{"compound": "LiTl", "space_group": "Pm-3m", "method": "anisotropic Eliashberg theory in r2SCAN", "anisotropic Eliashberg T_c (r2SCAN) [K]": 3.0}
{"compound": "hafnium technetium gallium germanide (Hf₃Tc₃GaGe₂)", "space_group": "P6̄2m", "method": "anisotropic Eliashberg theory in r2SCAN", "anisotropic Eliashberg T_c (r2SCAN) [K]": 1.8}
{"compound": "LaDyAl4", "space_group": "F-43m", "method": "anisotropic Eliashberg theory in r2SCAN", "anisotropic Eliashberg T_c (r2SCAN) [K]": 11.3}
{"compound": "erbium molybdenum carbide (ErMoC₂)", "space_group": "Pnma", "method": "anisotropic Eliashberg theory in r2SCAN", "anisotropic Eliashberg T_c (r2SCAN) [K]": 3.1}